Calculated properties

At the r²SCAN level, RhNbSb [F-43m, #216] shows a cell volume (Z = 4) of 236.4 Å³. According to PBEsol, PtSnO4 [I41md, #109] has a cell volume (24 atoms) of 276.1 Å³ and a volume per atom of 11.50 Å³. According to MACE-MPA-0 (machine-learned potential), HgSr [R-3m, #166] has a cell volume (hexagonal axes) of 196.7 Å³, a number of atoms in the cell of 6 and a volume per atom of 32.79 Å³. According to r²SCAN, Pd8In2S [P4/mmm] has a cell volume (Z = 1) of 174.1 Å³.